Calculations on LiZnAs (lithium zinc arsenide) [P6$_3$mc] (gap: HSE06, wavelength: 1550, thickness: 500) with r²SCAN with independent particles and HSE06's gap, where absorption reaches 1 per μm yield a photon energy at which the absorption coefficient reaches 1 μm⁻¹ of 1.44 eV.

Calculations on TiOBr2 [Imm2] (gap: HSE06, wavelength: 589, thickness: 500) with r²SCAN with independent particles and HSE06's gap, where absorption reaches 1 per μm (remark: by direct transitions alone, 0.27 eV above the indirect gap) yield a photon energy at which the absorption coefficient reaches 1 μm⁻¹ of 2.95 eV.

Calculations on Al3 O6 Rh1 [R$\bar{3}$] (gap: HSE06, wavelength: 589, thickness: 500) with r²SCAN+rVV10 with independent particles and HSE06's gap, where absorption reaches 1 per μm (remark: by direct transitions alone, 0.02 eV above the indirect gap) yield a photon energy at which the absorption coefficient reaches 1 μm⁻¹ of 4.48 eV.

Calculations on spinel Lu$_2$MgSe$_4$ (gap: HSE06, wavelength: 589, thickness: 500) with r²SCAN+rVV10 with independent particles and HSE06's gap, where absorption reaches 1 per μm yield a photon energy at which the absorption coefficient reaches 1 μm⁻¹ of 3.21 eV.